First-principles data

Rb2PbUS4 in P2/m, monoclinic; r²SCAN+rVV10; volume of the unit cell: 231.4 Å³; number of atoms in the cell: 8
WReS2Te2 in Cm, monoclinic; r²SCAN+D3(BJ)-ATM; volume of the unit cell (24 atoms): 524.7 Å³
Li2Ba2(SO4)3 in P2_13, cubic; HSE06; volume of the unit cell: 997.9 Å³; number of formula units Z: 4
LiSiBO4 in I-4, tetragonal; r²SCAN+rVV10; volume of the unit cell: 130.3 Å³; number of formula units Z: 2
Ti3Cu4SiGe in P-62c, hexagonal; r2SCAN; volume of the unit cell (18 atoms): 248.0 Å³
Ca3AsPO8 in R3m, rhombohedral; PET-OMAD-S (machine-learned potential); volume of the unit cell (hexagonal axes, Z = 3): 468.1 Å³
KSnF3 in Pm-3m, cubic; PBEsol; volume of the unit cell (5 atoms): 100.5 Å³; volume per atom: 20.10 Å³
Pd2InSb in P2_1/c, monoclinic; r2SCAN; volume of the unit cell: 312.5 Å³; number of atoms in the cell: 16